Simulation summary

At the HSE06 level, Nb3 Ru1 (C2/m, no. 12) shows a unit cell volume of 131.8 Å³ and a number of atoms in the cell of 8.
At the r²SCAN level, F2 Mg1 O2 Sn1 (Pmmm, no. 47) shows a conventional cell volume (36 atoms) of 419.8 Å³.
According to r²SCAN, Ag7 Cd1 (Fm-3m, no. 225) has a unit cell volume of 563.2 Å³ and a number of atoms in the cell of 32.
At the LDA level, CrB-type NbB shows a conventional cell volume of 89.37 Å³ and a number of formula units Z of 4.
According to r²SCAN+U, Ca10 Cr9 Ni1 O40 (F222, no. 22) has a unit-cell volume (Z = 4) of 3242 Å³.
According to r²SCAN, Hf4 O12 Pd3 Sr1 (Im-3, no. 204) has a cell volume (Z = 2) of 483.6 Å³ and a volume per atom of 12.09 Å³.
According to HSE06, Al1 Nb6 Pb1 (Pm-3, no. 200) has a unit-cell volume of 143.9 Å³ and a number of atoms in the cell of 8.
At the r²SCAN+rVV10 level, In2 Mg1 Te4 (R-3m, no. 166) shows a conventional cell volume (hexagonal axes) of 713.0 Å³ and a number of atoms in the cell of 21.
According to HSE06, Al1 Ga2 Ir3 (P4/mmm, no. 123) has a unit cell volume of 81.79 Å³, a number of formula units Z of 1 and a volume per atom of 13.63 Å³.
According to HSE06, O1 Sn1 (P2_13, no. 198) has a unit cell volume of 145.5 Å³ and a number of formula units Z of 4.
According to PET-OMat-S (machine-learned potential), Ga2AsSb (Cm) has a cell volume V of 175.1 Å³ and a number of formula units Z of 2.
At the optB88-vdW level, PtPdSi2 (P21/m) shows a conventional cell volume (Z = 2) of 124.0 Å³.
According to PBE+D4, tetradymite-type Sb2SeTe2 has a unit-cell volume (hexagonal axes, 15 atoms) of 452.5 Å³ and a volume per atom of 30.17 Å³.
At the PBE+D3 level, AlBN2 (P-6m2) shows a volume of the unit cell of 46.00 Å³ and a number of atoms in the cell of 4.
According to PET-MAD-S 1.6 (machine-learned potential), Ca1 F6 Pb1 (Fm-3m, no. 225) has a cell volume of 642.9 Å³ and a number of formula units Z of 4.
At the PBEsol level, Ca1 F6 In1 (Fm-3m, no. 225) shows a volume of the conventional unit cell of 638.7 Å³ and a number of formula units Z of 4.
At the PBEsol level, Mn3PtZn4 (Cmmm) shows a unit-cell volume of 211.3 Å³ and a number of atoms in the cell of 16.
At the r²SCAN+U+rVV10 level, Ge1 O6 Ti2 (P4_2/mnm, no. 136) shows a volume of the unit cell of 180.4 Å³, a number of formula units Z of 2 and a volume per atom of 10.02 Å³.
At the PET-OMat-S (machine-learned potential) level, Co1 Mn2 Pd1 (P4/mmm, no. 123) shows a volume of the unit cell (Z = 1) of 53.88 Å³ and a volume per atom of 13.47 Å³.
At the SOGGA level, Ir2 Nb1 Ni4 Ta5 (I4/mmm, no. 139) shows a volume of the conventional unit cell of 345.7 Å³ and a number of formula units Z of 2.
According to r²SCAN, B4 Mg3 O1 (R3m, no. 160) has a unit cell volume (hexagonal axes, 48 atoms) of 475.2 Å³.
At the r²SCAN level, half-Heusler LiZnAs (F-43m) shows a volume of the conventional unit cell (Z = 4) of 206.0 Å³.
According to vdW-DF-cx, Ge1 Ir1 Ni2 Si2 (Pm, no. 6) has a unit cell volume (Z = 2) of 154.5 Å³.
According to r²SCAN+rVV10, B4SeS3 (Pm) has a cell volume (8 atoms) of 114.9 Å³ and a volume per atom of 14.36 Å³.
At the HSE06 level, Ag1 Ga1 O2 (I-42d, no. 122) shows a unit-cell volume of 219.3 Å³ and a number of atoms in the cell of 16.
At the LDA level, MnSiAl2 (I4/mmm) (remark: doubtful) shows a cell volume V of 101.3 Å³ and a number of atoms in the cell of 8.
At the AM05 level, O3 Sr1 Zr1 (R3m, no. 160) shows a volume of the conventional unit cell (hexagonal axes, Z = 3) of 213.3 Å³.
According to r²SCAN, Ge1 In2 Ti1 (P2_1/c, no. 14) has a unit cell volume (Z = 20) of 1724 Å³.
According to r²SCAN+D3(BJ), S4 Sn1 Ti1 (C2/m, no. 12) has a unit-cell volume of 255.4 Å³, a number of atoms in the cell of 12 and a volume per atom of 21.29 Å³.
According to PET-OMat-S (machine-learned potential), rock-salt SnS (Fm-3m) has a unit cell volume of 200.0 Å³, a number of formula units Z of 4 and a volume per atom of 25.01 Å³.
According to HSE06, Ag1 C2 Na1 (P4/mmm, no. 123) has a cell volume V of 76.38 Å³ and a number of formula units Z of 1.
At the r²SCAN level, Ni1 Sn3 Sr2 (Fmmm, no. 69) shows a cell volume (Z = 8) of 1405 Å³ and a volume per atom of 29.27 Å³.